Simulation summary

Compound & Space group & Functional & Result & experiment \\
\hline
orthorhombic CrYS$_3$ & Pnma, no. 62 & r2SCAN shifted to the HSE06 gap & n(0) 3.09; ε$_∞$ 9.55; index of refraction n for 589 nm light 3.77; birefringence in the long-wavelength limit 0.218; birefringence at 589 nm 0.556; direct optical absorption onset E$_{onset}$ at 1 μm⁻¹ 1.72 eV & - \\
MgScInS4 & Imma & r2SCAN shifted to the HSE06 gap & n(0) 2.43; ε$_∞$ 5.91; index of refraction n for 589 nm light 2.59; birefringence in the long-wavelength limit 0.035; birefringence at 589 nm 0.038; direct optical absorption onset E$_{onset}$ at 1 μm⁻¹ 1.80 eV & - \\
pyrochroite MnO$_2$H$_2$ & P$\bar{3}$m1, no. 164 & r2SCAN+U+rVV10 shifted to the HSE06 gap & n(0) 1.72; ε$_∞$ 2.94; index of refraction n for 589 nm light 1.74; birefringence in the long-wavelength limit 0.026; birefringence at 589 nm 0.037; Abbe no. 39 & refractive index 1.723 (pyrochroite, at 589 nm), size of the birefringence 0.04 (pyrochroite, at 589 nm) \\
trigonal ThKCsBr$_6$ & P$\bar{3}$1c, no. 163 & r2SCAN+rVV10 shifted to the HSE06 gap & n(0) 1.66; ε$_∞$ 2.75; index of refraction n for 589 nm light 1.69; birefringence in the long-wavelength limit 0.007; birefringence at 589 nm 0.007; Abbe no. 34 & - \\